r2SCAN meta-GGA gives Ag3AuZn2 (C2/m) a CIE 1976 lightness of 93, a CIE a* of -1, a b* of 10 and a CIELAB chroma C* of 10.
r2SCAN meta-GGA predicts that rhombohedral RuFeMg₂O₆ (No. 146) has an average volume per atom of 10.3 Å^3/atom.
r2SCAN meta-GGA predicts that Gd2Mg3Ni2 (Cmmm) has a NN Ni–Ni separation of 2.49 Å, a nearest-neighbour Gd–Ni distance of 2.79 Å, a nearest-neighbour Mg–Ni distance of 2.84 Å and a NN Mg–Mg separation of 3.17 Å.
r2SCAN meta-GGA predicts that trigonal Ag₂Mg₇ (No. 164) has an Ag 4d partial density of states at the Fermi level per eV per Ag atom of 0.021.
r2SCAN meta-GGA predicts that tetragonal Ru₄Ta₃Mg (No. 139) (remark: metallic, and in good metals electrons carry most of the heat) has an electronic part of the thermal conductivity at 300 K derived from the electrical resistivity via the W–F law of 15 W/mK, a Pugh ratio (K/G) of 2.14, a speed of longitudinal sound waves of 5.47 km s⁻¹, a transverse elastic wave velocity v_t of 2.93 km s⁻¹, an average sound velocity of 3.27 km s⁻¹, a Θ_D of 392 K and a minimum lattice contribution to the thermal conductivity of 1.0 W/mK.
HSE06 hybrid DFT predicts that monoclinic NbAlO₄ has a computed E_gap of 4.67 eV.
r2SCAN meta-GGA gives orthorhombic Mo₆V₅Zr (No. 71) a mean atoms-in-molecules (AIM) charge on Zr of 0.98 e, a mean atoms-in-molecules (AIM) charge on V of 0.63 e and a mean atoms-in-molecules (AIM) charge on Mo of -0.69 e.
HSE06 hybrid DFT gives hexagonal Al₂CaSi₂ (No. 194) an electronic DOS in a window of about ±0.4 eV centered on the Fermi energy of 0.111 states/eV per atom.
r2SCAN meta-GGA predicts that hexagonal OsMn (No. 187) has a modulus of rigidity (G) of 107 GPa and a tensile modulus of 275 GPa.
r2SCAN meta-GGA predicts that monoclinic SnGa₅In₆ (No. 12) has a CIE 1976 lightness of 94, a CIE a* of 0.00, a b* of 0.00 and a CIELAB chroma C* of 1.
GAM predicts that Mn3Ni (Pm-3m) (remark: doubtful) has a Poisson's ratio (Voigt–Reuss–Hill average) of 0.244, a longitudinal sound speed in the polycrystalline material of 7.170 km s⁻¹, a S-wave velocity of the polycrystalline material of 4.172 km s⁻¹ and an elastic Debye temperature θ_D of 628.4 K.
r2SCAN+rVV10 gives rhombohedral RhLaCa (No. 166) a mean atoms-in-molecules (AIM) charge on Ca of 1.04 e, a mean atoms-in-molecules (AIM) charge on La of 0.94 e and a mean atoms-in-molecules (AIM) charge on Rh of -1.98 e.